Compound	Space group	Theory	Result
Ag3Sc	P4/nmm	DFT-PBEsol	conventional cell volume 145.5 Å³; number of formula units Z 2
Ga5Rb8H15	Fd-3	DFT-r2SCAN	unit cell volume 4623 Å³; number of atoms in the cell 224
Cu4Br3Cl	Pm-3m	DFT-r2SCAN	unit cell volume 148.1 Å³; number of formula units Z 1
PbSnSeTe	P4/mmm	DFT-PBEsol	unit cell volume 119.6 Å³; number of atoms in the cell 4
LaPd2Ga	R-3m	SCAN+rVV10	cell volume (hexagonal axes, Z = 3) 244.1 Å³
GaV4C2As	P-6m2	DFT-r2SCAN	unit-cell volume (Z = 1) 94.42 Å³
AlB2-type ZrB2	P6/mmm	TM	unit cell volume (3 atoms) 30.39 Å³
SnAuF3	P-1	r²SCAN+rVV10	unit-cell volume 1190 Å³; number of formula units Z 16; volume per atom 14.87 Å³
Ba3AlO4F	I4/mcm	DFT-HSE06	cell volume V 600.3 Å³; number of formula units Z 4
InSc3N4	R-3m	DFT-r2SCAN	cell volume V (hexagonal axes) 280.6 Å³; number of atoms in the cell 24
Ni2ScGe3	I4/mmm	DFT-r2SCAN	conventional cell volume 371.4 Å³; number of formula units Z 4; volume per atom 15.47 Å³
Y2RhPd	Fm-3m	MS2	unit cell volume 328.2 Å³; number of formula units Z 4